Simulation summary

Formula  Symmetry  System  Method  Result
Nb4O5  P42/nmc  -  r2SCAN  B0 247 GPa
KMo3Se3  P63/m  neutral Se vacancy  r2SCAN  net moment change per monovacancy (ΔM_vac) 0.00 μ_B